Computed values

Within PBE+D3, AlBNP [P-6m2, #187] is found to have a cell volume V (Z = 1) of 58.98 Å³. Y6C3SeS2 [C2/m, #12] was studied in HSE06 hybrid DFT, where its cell volume V equals 462.9 Å³, its number of formula units Z equals 2 and its volume per atom equals 19.29 Å³. Within DFT (PBEsol), AlGa3S2Se4 [Cm, #8] is found to have a cell volume V of 541.5 Å³ and a number of formula units Z of 2. Within BLYP, NiAgCu2In2 [P3m1, #156] is found to have a cell volume V (6 atoms) of 103.3 Å³ and a volume per atom of 17.22 Å³.